Q: What does r²SCAN+rVV10 give for I2Sb2V (R-3m, rhombohedral)?
A: The unit cell volume (hexagonal axes, 15 atoms) is 510.7 Å³.

Task: estimate the GGA-PBEsol result for HfPdAgGa (F-43m).
Answer: unit cell volume (16 atoms) 264.4 Å³

Q: What does PBE+U give for EuGe4Rh6 (P-6m2, hexagonal)?
A: The volume of the unit cell (11 atoms) is 176.7 Å³ and the volume per atom is 16.06 Å³.

Q: What does MACE-MPA-0 (machine-learned potential) give for In2O3 (P-3m1)?
A: The cell volume V (5 atoms) is 64.96 Å³ and the volume per atom is 12.99 Å³.

Q: What does r²SCAN give for BiMn4Rh4Sb3 (P-43m, cubic)?
A: The unit cell volume (Z = 1) is 231.5 Å³ and the volume per atom is 19.29 Å³.

Q: What does GGA-PBE give for AlGaIn2Se6 (P-6m2, hexagonal)?
A: The unit cell volume is 256.2 Å³ and the number of formula units Z is 1.

Task: estimate the r²SCAN result for HfInSn (Cmcm, orthorhombic).
Answer: cell volume 267.0 Å³ and number of formula units Z 4

Q: What does r²SCAN give for CaO4Sr (P4/mmm, tetragonal)?
A: The volume of the unit cell (6 atoms) is 77.94 Å³.

Task: estimate the r²SCAN+rVV10 result for ClISr (Pnma, orthorhombic).
Answer: volume of the conventional unit cell (Z = 4) 366.7 Å³

Task: estimate the SevenNet-0 (machine-learned potential) result for CoCrO6Sr2 (P4/mmm, tetragonal).
Answer: volume of the unit cell (Z = 1) 117.6 Å³ and volume per atom 11.76 Å³

Task: estimate the GGA-PBEsol result for Ge3Si5 (Cm).
Answer: unit cell volume 335.5 Å³ and number of formula units Z 2

Task: estimate the GGA-PBEsol result for Co2PtTe6 (P-31m).
Answer: unit cell volume (Z = 1) 203.0 Å³